Calculated properties

Q: What does r²SCAN+rVV10 give for Sr3Sb4S9 (space group Pna21)?
A: The 44 component of the elastic stiffness tensor in Voigt notation is 23.9 GPa, the 55 component of the elastic stiffness tensor in Voigt notation is 32.7 GPa and the 66 component of the elastic stiffness tensor in Voigt notation is 27.2 GPa.